Calculated properties

1. Lu2NbVO8 [I-4m2]: GGA-PBEsol strong-absorption onset (α = 10 μm⁻¹) 3.758 eV, 589 nm reflectivity 15.99 %, index of refraction n for 589 nm light 2.333, extinction coefficient k at 589 nm 0.000, index of refraction n for 193 nm light 2.521, extinction coefficient k at 193 nm 1.143
2. Na2InGaF6 [R3]: r²SCAN convex hull distance ΔE_hull 60 meV per atom, cohesive energy of the solid 3.99 eV atom⁻¹, density 3.85 g/cm^3
3. CsAu3S2 [P-3m1]: r2SCAN and r2SCAN+rVV10 total (electronic + ionic) dielectric constant 7.6
4. Bi2NiGaO6 [R3]: r2SCAN+U main component V_zz of the EFG tensor at Ni -0.35 ×10²¹ V/m², EFG asymmetry parameter η at the Ni site 0.84, magnitude of C_Q(Ni) 1.36 MHz, highest Ni NQR frequency 0.757 MHz, main component V_zz of the EFG tensor at Ga 2.48 ×10²¹ V/m², EFG asymmetry parameter η at the Ga site 0.04
5. Hg2ZnTe3 [Cc], N_{Te}, Wyckoff 4a (0.12, 0.43, 0.36), at the chemical potential limit that most favors the defect: r2SCAN+rVV10 with HSE06 band edges formation energy (E_F = E_g/2) 3.41 eV
6. LaFe3(BO3)4 [R32]: r2SCAN+U formation energy -2.50 eV atom⁻¹
7. YCd2SbO6 [R3], strained +2.25% in shear between [0001] and [11-20]: r²SCAN strain energy per atom 1.566 meV per atom, σ_shear 1.697 GPa
8. Ag2CdGeS4 [I-4], (121) surface: r²SCAN surface energy σ 0.48 J/m^2
9. C6H16ClN [P31c]: r2SCAN+rVV10 shear modulus G 3.5 GPa, elastic modulus (E) 9.7 GPa, Poisson's ratio ν 0.37, density 1.15 g/cm^3, bulk modulus of elasticity 12.8 GPa, universal anisotropic index 17
10. Cd2SeTe [I-42d]: HSE calculated electronic band gap 1.50 eV
11. Fm-3m Pd(111) on P-3m1 HfS2(0001): r2SCAN+rVV10 shortest nearest-neighbour distance across the interface 2.25 Å, interface dipole potential -0.0448 eV
12. Co7Ni3 [Amm2], P_{i}: r²SCAN (remark: with the framework broken) binding energy of a single interstitial P atom -1.70 eV
13. orthorhombic ZnSb [Pbca], N on Sb's site: r2SCAN with HSE06 band edges (2-/0) charge transition level above the VBM 0.20 eV, (2-/0) charge transition level below the CBM 0.42 eV
14. AlNbBr8 [Cmcm]: r2SCAN+rVV10 shifted to the HSE06 gap refractive index in the long-wavelength limit 2.11, high-frequency dielectric constant 4.46, index of refraction n for 589 nm light 2.31, static electronic birefringence 0.142, birefringence at 589 nm 0.236, photon energy at which the direct absorption coefficient reaches 1 μm⁻¹ 2.64 eV
15. Au2N2C2SO [Pm], +3% biaxial strain in the (001) plane: TPSSh calculated electronic band gap 2.76 eV
16. LaRhTe [F-43m]: r2SCAN and r2SCAN+rVV10 (remark: signs depend on the cell's orientation) ionic Pockels coefficient r41 -3.49 pm/V
17. Ti(IO3)4 [P-1], mobile electrons: HSE06 + SOC thermopower S with 1e+18 carriers/cm³ at 900 K -671 μV K⁻¹, thermopower S with 1e+19 carriers/cm³ at 900 K -473 μV K⁻¹, thermopower S with 1e+20 carriers/cm³ at 900 K -282 μV K⁻¹, thermopower S with 1e+21 carriers/cm³ at 900 K -125 μV K⁻¹
18. Ac2AgSbO6 [C2/m]: r²SCAN convex hull distance ΔE_hull 35 meV per atom, cohesive energy of the solid 5.43 eV atom⁻¹, density 8.51 g/cm^3, SOC-corrected formation energy -2.469 eV atom⁻¹
19. MoSe2 [P-6m2]: r2SCAN+rVV10 V/N 20.6 Å3/atom
20. Rb3Li2I5 [Imm2]: G₀W₀@r2SCAN, before the exciton calculated fundamental gap from G0W0 without electron–hole interaction 5.93 eV
21. GeClF [P1]: r2SCAN+rVV10 convex hull distance ΔE_hull 33 meV per atom, cohesive energy of the solid 3.65 eV atom⁻¹, density 3.28 g/cm^3
22. RuSiAsP [Pnma]: r²SCAN density 6.00 g/cm^3, energy above the convex hull of competing phases 50 meV per atom, cohesive energy of the solid 4.74 eV atom⁻¹
23. wurtzite BN, N_{i}: HSE (0/+) charge transition level above the VBM 1.24 eV, (0/+) charge transition level below the CBM 5.29 eV, (-/0) charge transition level above the VBM 2.84 eV, (-/0) charge transition level below the CBM 3.70 eV
24. Na2DyReO6 [P21/c], (110) surface: r²SCAN surface energy σ 0.97 J/m^2
25. MgAgSb [I-4c2]: r²SCAN (remark: signs depend on the cell's orientation) piezoelectric strain constant d15 6.0 pC/N, piezoelectric strain constant d31 3.4 pC/N
26. Ru2As2TeSe [P-1], under 2 GPa: TASK calculated electronic band gap 1.07 eV
27. Zr9S2 (101) (I41/amd)/GeO2 (10-10) (P3121) junction: r2SCAN+rVV10 shortest nearest-neighbour distance across the interface 2.00 Å, interface dipole potential -2.64 eV
28. LiPrSb (0 0 1) surface [P4/nmm]: r²SCAN surface energy σ 0.74 J/m^2
29. La4GeP2S [P2/m]: r2SCAN+rVV10 main component V_zz of the EFG tensor at Ge 2.40 ×10²¹ V/m², EFG asymmetry parameter η at the Ge site 0.59, magnitude of C_Q(Ge) 11.4 MHz, highest Ge NQR frequency 1.84 MHz, main component V_zz of the EFG tensor at S -1.02 ×10²¹ V/m², EFG asymmetry parameter η at the S site 0.22
30. Ti3AlC2 (0001) (P63/mmc)/HfSiO4 (101) (I41/amd) junction: r2SCAN+rVV10 shortest nearest-neighbour distance across the interface 2.06 Å, interface dipole potential 2.53 eV
31. CaPtAl4 [Cmcm]: r²SCAN elastic constant C44 50.1 GPa, elastic constant C55 67.8 GPa, elastic constant C66 52.7 GPa
32. KPuSnF6 [P3]: r²SCAN magnetization M 0.00 Bohr magnetons per atom